Computed values

tetragonal In3NSb2 (#119) was studied in PBEsol, where its volume of the unit cell equals 322.8 Å³ and its number of formula units Z equals 2.